First-principles data

Q: What does a hydrogen-like model (on r²SCAN+rVV10's band mass) give for H_i in LiNbIrAl intermetallic (F-43m) (remark: a hydrogen-like estimate)?
A: The defect's donor level, below the conduction-band bottom is 0.00 eV and the defect's deepest level, from the nearer band edge is 0.00 eV.

Q: What does r²SCAN+rVV10 give for the orthorhombic Cd2GeAs4 (001)/orthorhombic GeAsSe (001) interface?
A: The work of separation is 0.30 J/m², the shortest distance across is 3.37 Å and the interface dipole is 0.00 eV.

Task: estimate the PBEsol result for CoPt6In intermetallic (P4/mmm) (ε_biax = -0.5% in the (001) plane) (remark: not the ground state).
Answer: lattice constant a 3.889 Å, lattice constant c 7.921 Å, density 18.64 g/cm³, mean distance to the nearest neighbour 2.712 Å, shortest distance from Pt to its first shell of neighbours 2.700 Å and longest distance from Pt to its first shell of neighbours 2.853 Å

Q: What does r2SCAN give for B2 ZrCo (Pm-3m)?
A: The mean linear thermal expansion (100 K) is 4.9 ppm/K, the mean linear thermal expansion (200 K) is 7.0 ppm/K, the mean linear thermal expansion (300 K) is 7.5 ppm/K, the mean linear thermal expansion (400 K) is 7.7 ppm/K, the mean linear thermal expansion (500 K) is 7.8 ppm/K and the mean linear thermal expansion (700 K) is 7.8 ppm/K.

Q: What does BEEF-vdW give for Fe5Al3 (Cmmm) (-0.75% uniaxial strain along [001])?
A: The density of states within about 0.2 eV of the Fermi level is 1.175 states/eV per atom, the spin polarisation near the Fermi level is -60.52 % and the largest spin moment on one atom is 2.491 μB.

Q: What does r²SCAN+rVV10 give for Mg2SnBi intermetallic (P1)?
A: The absorption of a small sphere in water (400 to 700 nm) is 8.8 μm²/μm³ and the absorption of a small sphere in water (700 to 1350 nm) is 2.2 μm²/μm³.

Task: estimate the HSE06 result for ilmenite-type calcium stannate (-2% strain applied along the [11-20] axis) (remark: without LO-TO splitting).
Answer: highest zone-center phonon 638 cm⁻¹

Q: What does r²SCAN+rVV10 give for rubidium gold cadmium oxide (Rb2AuCdO) (P2_1/m)?
A: The states at the Fermi level is 0.20 per eV per atom.

Q: What does r2SCAN give for SrAuSn2 intermetallic (P2_1/m)?
A: The mean Bader basin volume (Sr) is 20.7 Å³, the mean Bader basin volume (Au) is 29.2 Å³ and the mean Bader basin volume (Sn) is 30.0 Å³.

Task: estimate the PBEsol result for tantalum gallium boride (Ta3Ga2B2) (Immm).
Answer: formation energy -0.3 eV per atom

Task: estimate the r²SCAN+rVV10 result for glassy hafnium strontium oxynitride (Sr/(Hf+Sr) = 0.28, N/(N+O) = 0.18) (remark: a learned potential made the glass; this method failed its lab check; its conductivities tend to be low).
Answer: Allen-Feldman thermal conductivity at 300 K 0.712 W/(m K) and thermal diffusivity at 300 K 0.313 mm²/s

Q: What does r2SCAN give for pyrite-type SnN2?
A: The mean Bader basin volume (Sn) is 11.3 Å³ and the mean Bader basin volume (N) is 10.8 Å³.

Task: estimate the r²SCAN+rVV10 result for strontium palladium antimonide (Sr2Pd2Sb3) (Cmcm).
Answer: resistivity times mean free path along worst axis 73.4 ×10⁻¹⁶ Ω m²

Q: What does r²SCAN+rVV10 with HSE06 band edges give for Sb_Ge in CdCu2GeTe2Se2 (C2) (growth conditions most conducive to defect formation)?
A: The formation energy with Fermi level at valence band top (charge +1) is 0.61 eV, the formation energy with Fermi level at valence band top (charge 0) is 1.11 eV and the formation energy with Fermi level at valence band top (charge -1) is 1.91 eV.

Q: What does r²SCAN+U+rVV10 give for rubidium indium titanium iodide (RbIn2TiI6) (P1)?
A: The magnetisation is 0.028 T.

Q: What does r2SCAN give for InCu16La15O16S16 (I4mm)?
A: The formation energy is -2.2 eV per atom.

Task: estimate the r2SCAN result for CaZnOS (calcium zinc oxysulfide) (Cmc2_1).
Answer: rms displacement along one axis at 0 K (Ca) 0.050 Å, rms displacement along one axis at 0 K (Zn) 0.045 Å, rms displacement along one axis at 0 K (O) 0.057 Å and rms displacement along one axis at 0 K (S) 0.051 Å

Q: What does OFR2 give for calcium magnesium hydride (Ca2MgH6) (P-3m1)?
A: The volume is 10 Å³ per atom.

Q: What does PET-OMat-S (machine-learned potential) give for cesium mercury gallium telluride (CsHg2GaTe4) (I222)?
A: The bulk modulus is 9 GPa.

Q: What does r2SCAN give for manganese iron boride (MnFe2B4) (Immm)?
A: The volume is 8 Å³ per atom.

Task: estimate the LDA result for YZnSn2 intermetallic (P4/nmm) (ε_biax = +1% in the (001) plane).
Answer: lowest optical phonon at the zone centre (negative if imaginary) 50.29 cm⁻¹

Task: estimate the r²SCAN+U result for SrCoS2O8 (R-3).
Answer: elastic constant (C15) 1.1 GPa

Q: What does r2SCAN give for Ca2NiCu3Sn4 intermetallic (P-4m2)?
A: The nearest neighbours (Cu–Sn) is 2.54 Å, the nearest neighbours (Ni–Sn) is 2.55 Å and the nearest neighbours (Ca–Ni) is 3.33 Å.

Task: estimate the r2SCAN result for calcium indium vanadium fluoride (CaInVF6) (P312).
Answer: magnetic moment 0.2 μB per atom